DFT results

* Ti2NbN3 in Immm: r2SCAN second-order elastic constant C11 535 GPa, second-order elastic constant C12 129 GPa, second-order elastic constant C13 244 GPa, second-order elastic constant C22 658 GPa, second-order elastic constant C23 141 GPa, second-order elastic constant C33 533 GPa
* B2 ScAu (1 1 1) surface, Au termination above Sc: r2SCAN WF 3.76 eV
* SrAcIn4Bi4 in P-3m1: r²SCAN+rVV10 enthalpy of formation -0.42 eV/atom
* CsAgPo in P4/nmm: r2SCAN computed E_gap 0.80 eV